Simulation summary

lithium chloride (P63mc) by LDA → volume of the conventional unit cell (Z = 2) 76.49 Å³
ordered W0.5Mo0.5OS (P-6m2) by PBE+D3(BJ) → volume of the conventional unit cell (6 atoms) 85.79 Å³
TaHf2Se4Te2 (P3m1) by BEEF-vdW → volume of the conventional unit cell (9 atoms) 249.9 Å³
ordered In0.5GaAl0.5O3 (P21/m) by r²SCAN → volume of the conventional unit cell 221.2 Å³, number of atoms in the cell 20, volume per atom 11.06 Å³
GaYMgGe2 (P3m1) by r2SCAN+SOC → volume of the conventional unit cell 108.5 Å³, number of atoms in the cell 5, volume per atom 21.70 Å³
Mn2WB2 (Cmmm) by r²SCAN → volume of the conventional unit cell (Z = 4) 195.6 Å³
CoMg2CdO4 (Pm) by PBEsol → volume of the conventional unit cell (Z = 1) 102.2 Å³
Ba2TeBr2F (Ibam) by r2SCAN+rVV10 → volume of the conventional unit cell 781.4 Å³, number of formula units Z 4
LiGeBiS3 (P3m1) by HSE06 → volume of the conventional unit cell (6 atoms) 127.0 Å³
ZrY2GeSe6 (C2/m) by r2SCAN+rVV10 → volume of the conventional unit cell 540.8 Å³, number of formula units Z 2
Fe2Mg2Se5 (C2/m) by r2SCAN+rVV10 → volume of the conventional unit cell 373.5 Å³, number of formula units Z 2, volume per atom 20.75 Å³
LiSr3Y3Sn5O18 (P21/m) by HSE06 → volume of the conventional unit cell (Z = 2) 747.6 Å³
SnTiBa2O6 (Fm-3m) by SevenNet-l3i5+D3(BJ) (machine-learned potential) → volume of the conventional unit cell (40 atoms) 545.1 Å³
C15H13NO7S (P-1) by r2SCAN+rVV10 → volume of the conventional unit cell 718.5 Å³, number of atoms in the cell 74
L11 CuPt by PBEsol → volume of the conventional unit cell (hexagonal axes) 80.44 Å³, number of formula units Z 3, volume per atom 13.41 Å³
AlGaP2 (P3m1) by PET-OMAD-S (machine-learned potential) → volume of the conventional unit cell 81.21 Å³, number of formula units Z 1
cadmium indium sulfide (C2) by r²SCAN → volume of the conventional unit cell 366.4 Å³, number of formula units Z 2, volume per atom 26.17 Å³
rocksalt tantalum carbide by PBEsol → volume of the conventional unit cell (Z = 4) 87.61 Å³, volume per atom 10.95 Å³
tetragonal thallium monoselenide by vdW-DF-C09 → volume of the conventional unit cell (16 atoms) 447.9 Å³
Cd5Au2Ti2 (I4/mmm) by PBE → volume of the conventional unit cell (Z = 2) 361.8 Å³
hafnium germanate (Cmmm) by LDA → volume of the conventional unit cell 128.3 Å³, number of formula units Z 2
TaSiC2 (P-4m2) by HSE06 → volume of the conventional unit cell (Z = 1) 49.13 Å³, volume per atom 12.28 Å³
Al4Co2Mn (R-3m) by r2SCAN+rVV10 (remark: not the ground state) → volume of the conventional unit cell (hexagonal axes) 276.4 Å³, number of formula units Z 3, volume per atom 13.16 Å³
NiRh3 (P-6m2) by LDA (remark: not the ground state; doubtful) → volume of the conventional unit cell (Z = 1) 50.47 Å³